Computed values

When Sn₂PbSi₅ (Cmm2) is calculated with SCAN, the volume of the unit cell is 404.2 Å³, the number of formula units Z is 2 and the volume per atom is 25.26 Å³.
We ran r2SCAN+rVV10 on VMnAs2 (P-3m1) and found that its volume of the unit cell is 65.56 Å³, its number of atoms in the cell is 4 and its volume per atom is 16.39 Å³.